Calculated properties

tetragonal Fe<sub>2</sub>Ni<sub>3</sub>Al [P4/mmm]; r²SCAN; unit cell volume (Z = 2): 137.3 Å³
trigonal MgIr<sub>2</sub>Sn<sub>2</sub> [P-3m1]; r²SCAN+D3(BJ)-ATM; unit cell volume (Z = 1): 93.13 Å³